compound & functional & remark & band offset CBM(second layer) − CBM(first layer) [eV] \\
\hline
In0.125Al0.1875Ga0.6875As/Ge on Ge(110) & HSE06 with spin–orbit coupling & this method failed a lab check: barrier for electrons & -0.0696 \\